formula, space group, system, method, result
Ni₃Pt, Imm2, -, DFT (r2SCAN), theoretical electronic band gap Eg with SOC included 0.00 eV
Ga₀.₈₆₇B₀.₁₃₃N, P6₃mc, randomly substituted solid solution, hybrid DFT (HSE06), theoretical electronic band gap Eg with SOC included 3.22 eV
HgZnSnTe₄, I4̄, "temperature: 600, carriers: electrons, doping: 19", r2SCAN's bands with HSE06's correction to the gap (with spin-orbit coupling), theoretical electronic band gap Eg with SOC included 0.94 eV
BiRhSe, P2₁/c, -, hybrid DFT (HSE06), theoretical electronic band gap Eg with SOC included 0.00 eV
ZnCdS (Zn fraction 0.364), F4̄3m, randomly substituted solid solution, hybrid DFT (HSE06), theoretical electronic band gap Eg with SOC included 2.41 eV; theoretical band gap bowing parameter 0.61 eV
AgIn₂Bi, R3m, -, r2SCAN+rVV10, theoretical electronic band gap Eg with SOC included 0.00 eV
CeUSbN₂, I4mm, -, DFT (r2SCAN), theoretical electronic band gap Eg with SOC included 0.10 eV
CaAu₂Ga₅, C2/m, -, DFT (r2SCAN), theoretical electronic band gap Eg with SOC included 0.00 eV